{"formula": "C4H5N5O4", "sg": "Pc", "xc": "r2SCAN+rVV10", "N 2p orbital occupancy per atom": 2.7, "occupied N 2p band center relative to the valence band maximum [eV]": -6.53}